| crystal | space group | case | theory | remark | net moment [μB per atom] | lab value |
|---|---|---|---|---|---|---|
| Tl3OsBr7 | P1 | - | r2SCAN+rVV10 | - | 0.0 | - |
| ScCoSr2O6 | C2/m | - | r2SCAN+U | - | 0.2 | - |
| RhAgO3 | R-3 | - | DFT-r2SCAN | - | 0.0 | - |
| Sr2MgIn2N4 | P21/m | - | DFT-r2SCAN | - | 0.0 | - |
| ZnNiV | Pmmn | - | DFT-r2SCAN | - | 0.0 | - |
| Sn3U | P4/mmm | ε_biax = +4.5% in the (110) plane | DFT-HSE06 | - | 0.0 | - |
| AuAgTi2 | P4mm | - | DFT-r2SCAN | - | 0.0 | - |
| ZnCo3Fe2 | Cmmm | - | DFT-r2SCAN | - | 1.8 | - |
| VCuLi2O4 | Pc | - | r2SCAN+U | - | 0.0 | - |
| skutterudite Ru4CeSb12 | - | - | DFT-PBE | in its own antiferromagnetic order | 0.0 | - |
| KAlH4 | Pnma | - | DFT-r2SCAN | - | 0.0 | - |
| ZrNb3Mn6Si2 | P3m1 | - | DFT-r2SCAN | - | 0.0 | - |
| SnPbBaTeSe2 | P3m1 | - | r2SCAN+rVV10 | - | 0.0 | - |
| L12 CrPt3 | Pm-3m | -0.75% biaxial strain in the (001) plane | DFT-PBEsol | - | 0.7 | unstrained CrPt3 (Cu3Au type, Pm-3m): saturation moment per atom = 0.545 μB (0 K, ordered state) |
| AuNiSb2 | P-3m1 | - | DFT-r2SCAN | - | 0.0 | - |
| Hg2AgBSe4 | I-4 | - | r2SCAN+rVV10 | - | 0.0 | - |
| HfMnIr2 | Fm-3m | (110) surface, 8.9 Å film | v2-sregTM | - | 1.1 | - |
| Pt2Co | I4/mmm | +2% biaxial strain in (001), no Poisson relaxation | DFT-PBEsol | - | 0.9 | - |
| MoBr3 | R-3c | - | DFT-PBEsol | not the ground state; doubtful: two programs disagree under PBEsol | 0.8 | - |
| NbCs2Cl4F2 | I4/mmm | - | r2SCAN+rVV10 | - | 0.0 | - |
| Au4Pd5Fe | P4/mmm | - | DFT-r2SCAN | - | 0.0 | - |
| PtNi3V2 | Pmm2 | - | DFT-r2SCAN | - | 0.0 | - |
| Bi3Ti3Hf | R-3 | - | DFT-r2SCAN | - | 0.5 | - |
| MnB2GeO6 | R-3 | spins alternating (10-11) planes | DFT-r2SCAN | - | 0.0 | - |